Simulation summary

Formula  Symmetry  Theory  Result
Cs2Co2O5  C2/m  r2SCAN+U  mass per unit volume 4.97 g/cm^3; energy relative to the most stable decomposition products 138 meV/atom
trigonal Li2 Mg1 Pb3  P-3m1  r²SCAN  mass per unit volume 7.72 g/cm^3; energy relative to the most stable decomposition products 4 meV/atom; cohesive energy per atom 2.47 eV/atom; N(E<sub>F</sub>) 0.31 per eV per atom
cubic As6 Lu4 Rh7  Im-3m  r²SCAN  mass per unit volume 10.97 g/cm^3; cohesive energy per atom 5.34 eV/atom; N(E<sub>F</sub>) 0.39 per eV per atom
hexagonal Co1 Ga5 Gd3  P-62m  r²SCAN  mass per unit volume 8.03 g/cm^3; energy relative to the most stable decomposition products 28 meV/atom; cohesive energy per atom 4.07 eV/atom; N(E<sub>F</sub>) 0.43 per eV per atom